Computed values

## monoclinic CaYCrTcO6 (space group #4)
r²SCAN+U with independent particles and r²SCAN+U's gap, at 589 nm results
birefringence at 589 nm (if below the direct band gap): 0.074
refractive index at 589 nm (for photon energies below the direct gap): 2.62